First-principles data

r²SCAN+U predicts that the (110) surface of clinopyroxene CoGeO3 (O-terminated, with Co beneath) has a moment within spheres of topmost atoms (Co) of 2.49 μB.
r2SCAN gives the (110) surface of Pr5GeSi2 in I4/mcm (ending in half a plane of Pr2Ge2 over 2 Pr) (remark: 4f moments left out) a moment within spheres of topmost atoms (Pr) of 0.16 μB.
r2SCAN predicts that the (001) surface of Cu2GaF6 in No. 58 (Cu-terminated, with 2 F beneath) has a moment within spheres of topmost atoms (Cu) of 0.24 μB.
r²SCAN+U gives the (001) surface of Co(BF4)F in No. 15 (terminated by half a plane of Co, with F beneath) a moment within spheres of topmost atoms (Co) of 2.55 μB.
r2SCAN gives the (10-10) surface of YbCuSi in No. 194 (terminated by half a plane of Yb, with CuSi beneath) a moment within spheres of topmost atoms (Yb) of 0.02 μB.
r2SCAN gives the (10-10) surface of Cs2TcF6 in P-3m1 (ending in Cs over F) a moment within spheres of topmost atoms (Tc) of 1.71 μB.
r2SCAN gives the (10-11) surface of HfMn2 in No. 194 (terminated by half a plane of Mn, with 2 Mn beneath) a moment within spheres of topmost atoms (Mn) of 3.93 μB.